| Crystal | Symmetry | Case | Theory | Remark | Result |
|---|---|---|---|---|---|
| ordered In0.6Ga0.4Sb(100) surface | I-4m2 | 6.7 Å thin film | DFT (r2SCAN) | - | surface ionization energy 4.71 eV |
| Ti2Pt2GaSb | I-42d | (001) surface, ending in Ti2GaSb over 2 Pt, from the bulk band edges | hybrid DFT (HSE06) | - | surface ionization energy 4.65 eV |
| BPS4(011) surface | I222 | terminated by S over S and BP, from the bulk band edges | hybrid DFT (HSE06) | - | surface ionization energy 6.55 eV |
| BaGd2PdO5 | P4/mbm | (100) surface, ending in Gd over 2 O, from the bulk band edges | hybrid DFT (HSE06) | - | surface ionization energy 4.65 eV |
| glaserite-type K3HoV2O8(0001) surface | - | terminated by half a plane of K over O, from the bulk band edges | DFT (r2SCAN) | 4f levels left out | surface ionization energy 6.40 eV |
| KGdW2O8 | C2/c | (110) surface, ending in 3 O over W2O2, from the bulk band edges | DFT (r2SCAN) | - | surface ionization energy 6.37 eV |
| chalcopyrite AgGaSe2(102) surface | I-42d | terminated by Se over Ag2Ga2Se2, from the bulk band edges | r2SCAN+rVV10 | - | surface ionization energy 5.67 eV |
| InP4N7(100) surface | Pmn2_1 | terminated by InN over P, from the bulk band edges | DFT (r2SCAN) | - | surface ionization energy 4.80 eV |
| ordered Cd0.5Hg0.5Te | - | (001) slab, with a thickness of about 12 Å, orientation given in the ordered crystal's own axes | optB86b-vdW | - | ionization potential 4.87 eV |
| MgVO3(010) surface | Cmcm | 20.3 Å thin film | HSE12s | - | surface ionization energy 7.62 eV |
| Sr2ScBiO6(11-20) surface | R-3 | 11.6 Å thin film | HSEsol | - | surface ionization energy 6.96 eV |
| VF5 | Pnma | (101) surface, ending in 3 F over V (out of VF), 2 F, 2 F, F (out of VF), VF2 and F, from the bulk band edges | hybrid DFT (HSE06) | - | surface ionization energy 11.65 eV |
| HgBeSe2(102) surface | I-42d | terminated by Se over Hg2Be2Se2, from the bulk band edges | hybrid DFT (HSE06) | - | surface ionization energy 6.14 eV |
| Sr2GeO4(111) surface | Fddd | terminated by Sr over O, from the bulk band edges | hybrid DFT (HSE06) | - | surface ionization energy 4.56 eV |
| inverse spinel NiGa2O4(100) surface | P4_122 | terminated by half a plane of O over half a plane of Ga2O2 and NiGa3O4, from the bulk band edges | hybrid DFT (HSE06) | - | surface ionization energy 7.85 eV |
| AsPSe3(010) surface | P2_1/c | - | r2SCAN+D4 | - | surface ionization energy 5.54 eV |
| CuTi2O5(510) surface | C2/c | terminated by 2 O (out of Ti2O4) over O, Ti2O (out of Ti2O4) and Ti2O4, from the bulk band edges | DFT (r2SCAN) | - | surface ionization energy 6.77 eV |
| Sc3AlO6(21-34) surface | R-3 | terminated by ScO over ScO2, from the bulk band edges | DFT (r2SCAN) | - | surface ionization energy 6.29 eV |
| SrBeF4(001) surface | P2_1/c | terminated by F over F, Sr and BeF, from the bulk band edges | hybrid DFT (HSE06) | - | surface ionization energy 10.40 eV |
| ordered Hf0.5Zr0.5O2(101) surface | I4_1md | terminated by 2 O over 2 O and Hf3Zr, from the bulk band edges | hybrid DFT (HSE06) | - | surface ionization energy 8.28 eV |
| Ag2ZnFeF7 weberite(101) surface | - | terminated by 2 F over F, from the bulk band edges | r2SCAN+U | - | surface ionization energy 6.49 eV |
| SnMoS4 | - | ultrathin sheet, ε_biax = +3.2% in plane | hybrid DFT (HSE06) | - | ionization potential 6.43 eV |
| LaYSe3 | Pnma | (001) surface, ending in Y over Se, from the bulk band edges | r2SCAN+rVV10 | - | surface ionization energy 4.83 eV |
| ordered Mg0.5Cd0.5Te(110) surface | I-42d | terminated by MgCdTe2 over MgCdTe2, from the bulk band edges | hybrid DFT (HSE06) | - | surface ionization energy 6.09 eV |
| CuAlSe2(100) surface | P4_2/m | terminated by half a plane of Cu over Se, from the bulk band edges | r2SCAN+rVV10 | - | surface ionization energy 5.80 eV |
| NbO2(10-1) surface | P2_1/c | terminated by O over O and Nb, from the bulk band edges | hybrid DFT (HSE06) | - | surface ionization energy 5.61 eV |
| SnSO4(001) surface | P-1 | terminated by half a plane of O over S, from the bulk band edges | hybrid DFT (HSE06) | - | surface ionization energy 7.01 eV |
| BaMn2Bi2 | I4/mmm | (101) surface, ending in Bi over Mn, from the bulk band edges | r2SCAN+rVV10 | - | surface ionization energy 4.41 eV |
| BiScSe3 | P21/m | (001) surface, ending in Se over Bi, from the bulk band edges | r2SCAN+rVV10 | - | surface ionization energy 5.65 eV |
| Ag3AuS2(010) surface | Ibam | 6.3 Å thin film | HSE12+SOC | - | surface ionization energy 5.65 eV |
| Sr5Mn2N6(11-1) surface | C2/c | terminated by Sr (out of SrN) over N (out of SrN) and Sr, from the bulk band edges | DFT (r2SCAN) | - | surface ionization energy 2.98 eV |
| Sr2CeO4(110) surface | Pbam | terminated by Sr over O, from the bulk band edges | DFT (r2SCAN) | - | surface ionization energy 3.86 eV |